Crystal & Space group & Method & Result \\
\hline
Cs$_{2}$KGdBr$_{6}$ & Fm$\bar{3}$m, cubic & r²SCAN+rVV10 & avg. Bader vol. (Cs) 44.9 Å³; avg. Bader vol. (K) 19.1 Å³; avg. Bader vol. (Gd) 16.5 Å³; avg. Bader vol. (Br) 44.8 Å³ \\
Zr$_{3}$Nb & Cmcm, orthorhombic & r2SCAN & avg. Bader vol. (Zr) 19.8 Å³; avg. Bader vol. (Nb) 28.5 Å³ \\
Mg$_{3}$CrN$_{4}$ & Pmn2$_{1}$, orthorhombic & r2SCAN & avg. Bader vol. (Mg) 5.3 Å³; avg. Bader vol. (Cr) 7.5 Å³; avg. Bader vol. (N) 18.1 Å³ \\
BaIr$_{4}$Se$_{8}$ & C2/m, monoclinic & r2SCAN & avg. Bader vol. (Ba) 27.4 Å³; avg. Bader vol. (Ir) 17.7 Å³; avg. Bader vol. (Se) 22.6 Å³ \\
Gd4NCl5 & C2/m & r2SCAN & avg. Bader vol. (Gd) 18.2 Å³; avg. Bader vol. (N) 15.3 Å³; avg. Bader vol. (Cl) 29.0 Å³ \\
Sc$_{5}$Sn$_{3}$S & P6$_{3}$/mcm, hexagonal & r2SCAN & avg. Bader vol. (Sc) 12.5 Å³; avg. Bader vol. (Sn) 37.0 Å³; avg. Bader vol. (S) 22.3 Å³ \\
Lu$_{2}$Ni$_{3}$B$_{6}$ & Cmmm, orthorhombic & r2SCAN & avg. Bader vol. (Lu) 12.2 Å³; avg. Bader vol. (Ni) 11.1 Å³; avg. Bader vol. (B) 8.8 Å³ \\
Pr$_{2}$GeO$_{4}$(CN$_{2}$) & P$\bar{1}$, triclinic & r2SCAN & avg. Bader vol. (Pr) 17.3 Å³; avg. Bader vol. (Ge) 8.2 Å³; avg. Bader vol. (C) 6.4 Å³; avg. Bader vol. (O) 14.7 Å³; avg. Bader vol. (N) 16.8 Å³ \\